{"compound": "VCrLaCaO₆", "space_group": "Pc", "method": "r2SCAN+U", "K/μ": 1.96, "longitudinal speed of sound [km s⁻¹]": 7.59, "shear wave velocity [km s⁻¹]": 4.18, "vm [km s⁻¹]": 4.66, "Debye temperature θD [K]": 618, "κph,min [W m⁻¹ K⁻¹]": 1.8}
{"compound": "TiZrAs₂", "space_group": "P3̄m1", "method": "r2SCAN", "remark": "metallic, and in good metals electrons carry most of the heat", "K/μ": 1.70, "longitudinal speed of sound [km s⁻¹]": 5.94, "shear wave velocity [km s⁻¹]": 3.41, "vm [km s⁻¹]": 3.78, "Debye temperature θD [K]": 423, "κph,min [W m⁻¹ K⁻¹]": 1.0}
{"compound": "TaPd6Ag", "space_group": "P4/mmm", "method": "r2SCAN", "remark": "metallic, and in good metals electrons carry most of the heat", "K/μ": 2.84, "longitudinal speed of sound [km s⁻¹]": 4.61, "shear wave velocity [km s⁻¹]": 2.26, "vm [km s⁻¹]": 2.54, "Debye temperature θD [K]": 304, "κph,min [W m⁻¹ K⁻¹]": 0.82}
{"compound": "ScFe5Al7", "space_group": "Imm2", "method": "r2SCAN", "remark": "metallic, and in good metals electrons carry most of the heat", "K/μ": 1.46, "longitudinal speed of sound [km s⁻¹]": 7.25, "shear wave velocity [km s⁻¹]": 4.33, "vm [km s⁻¹]": 4.79, "Debye temperature θD [K]": 591, "κph,min [W m⁻¹ K⁻¹]": 1.5}
{"compound": "BeLiN₂H₅F₄", "space_group": "Pna2₁", "method": "r2SCAN", "K/μ": 2.18, "longitudinal speed of sound [km s⁻¹]": 5.61, "shear wave velocity [km s⁻¹]": 2.99, "vm [km s⁻¹]": 3.35, "Debye temperature θD [K]": 491, "κph,min [W m⁻¹ K⁻¹]": 1.6}
{"compound": "IF₃", "space_group": "Pnma", "method": "r2SCAN+rVV10", "K/μ": 2.13, "longitudinal speed of sound [km s⁻¹]": 2.90, "shear wave velocity [km s⁻¹]": 1.56, "vm [km s⁻¹]": 1.74, "Debye temperature θD [K]": 204, "κph,min [W m⁻¹ K⁻¹]": 0.52}
{"compound": "Ni₆FeSb", "space_group": "P4/mmm", "method": "r2SCAN", "remark": "metallic, and in good metals electrons carry most of the heat", "K/μ": 2.23, "longitudinal speed of sound [km s⁻¹]": 5.74, "shear wave velocity [km s⁻¹]": 3.04, "vm [km s⁻¹]": 3.40, "Debye temperature θD [K]": 445, "κph,min [W m⁻¹ K⁻¹]": 1.3}
{"compound": "RuNdGe", "space_group": "P4/nmm", "method": "r2SCAN", "remark": "metallic, and in good metals electrons carry most of the heat", "K/μ": 1.97, "longitudinal speed of sound [km s⁻¹]": 4.20, "shear wave velocity [km s⁻¹]": 2.32, "vm [km s⁻¹]": 2.58, "Debye temperature θD [K]": 278, "κph,min [W m⁻¹ K⁻¹]": 0.64}
{"compound": "Y₆GeTe₃S₂", "space_group": "C2/m", "method": "r2SCAN+rVV10", "remark": "metallic, and in good metals electrons carry most of the heat", "K/μ": 1.61, "longitudinal speed of sound [km s⁻¹]": 4.94, "shear wave velocity [km s⁻¹]": 2.88, "vm [km s⁻¹]": 3.20, "Debye temperature θD [K]": 323, "κph,min [W m⁻¹ K⁻¹]": 0.69}
{"compound": "Ag7Ga", "space_group": "Fm-3m", "method": "r2SCAN", "remark": "metallic, and in good metals electrons carry most of the heat", "K/μ": 3.53, "longitudinal speed of sound [km s⁻¹]": 3.76, "shear wave velocity [km s⁻¹]": 1.71, "vm [km s⁻¹]": 1.92, "Debye temperature θD [K]": 223, "κph,min [W m⁻¹ K⁻¹]": 0.60}
{"compound": "Au₂PdTi₂", "space_group": "Cmcm", "method": "r2SCAN", "remark": "metallic, and in good metals electrons carry most of the heat", "K/μ": 3.25, "longitudinal speed of sound [km s⁻¹]": 4.30, "shear wave velocity [km s⁻¹]": 2.01, "vm [km s⁻¹]": 2.26, "Debye temperature θD [K]": 265, "κph,min [W m⁻¹ K⁻¹]": 0.72}
{"compound": "Co₂MnHf", "space_group": "P4/mmm", "method": "r2SCAN", "remark": "metallic, and in good metals electrons carry most of the heat", "K/μ": 1.69, "longitudinal speed of sound [km s⁻¹]": 5.29, "shear wave velocity [km s⁻¹]": 3.04, "vm [km s⁻¹]": 3.38, "Debye temperature θD [K]": 420, "κph,min [W m⁻¹ K⁻¹]": 1.1}